DFT results

In2Al2P3As (#115) by DFT (LDA) -> unit cell volume 182.5 Å³, number of formula units Z 1, volume per atom 22.82 Å³
NiAl2 (#225) by EAM (force field) -> unit-cell volume (12 atoms) 203.5 Å³
ZrPbO4 (Cmmm) by vdW-DF-cx -> conventional cell volume (Z = 2) 166.0 Å³, volume per atom 13.83 Å³
YRu4Sn6 (#121) by DFT-PBEsol -> unit cell volume 454.4 Å³, number of atoms in the cell 22
LuCu3S3 (#148) by DFT (r2SCAN) -> cell volume (hexagonal axes) 712.3 Å³, number of formula units Z 6
Ge2Te3 (#43) by r2SCAN+rVV10 -> cell volume (Z = 16) 2783 Å³, volume per atom 34.79 Å³
VNi3 (#194) by MACE-MPA-0 (machine-learned potential) -> unit cell volume (Z = 2) 89.79 Å³, volume per atom 11.22 Å³
Pt5Ni4 (#12) by DFT-PBEsol -> unit cell volume (18 atoms) 236.4 Å³
spinel CoCr2O4 by vdW-DF3-opt2 -> unit-cell volume (Z = 8) 566.7 Å³
Zr2PdAu3 (P4mm) by AM05 -> cell volume V 106.7 Å³, number of formula units Z 1
TaTiRh6 (Fm-3m) by DFT-PBEsol -> unit cell volume 447.3 Å³, number of formula units Z 4, volume per atom 13.98 Å³
CsCu3Zn2V2O10Cl (#5) by r2SCAN+U -> unit cell volume 593.9 Å³, number of formula units Z 2
Ag2SrO2 (#164) by MACE-MPA-0 (machine-learned potential) -> unit cell volume 82.89 Å³, number of atoms in the cell 5
ceria (CeO2) (Fm-3m) by DFT-PBEsol -> volume of the conventional unit cell 157.9 Å³, number of atoms in the cell 12
Li2CuAsS4 (I-42m) by MACE-MPA-0 (machine-learned potential) -> conventional cell volume 319.2 Å³, number of formula units Z 2, volume per atom 19.95 Å³
LaPt4Ni (#191) by DFT (r2SCAN) -> volume of the unit cell (Z = 2) 212.7 Å³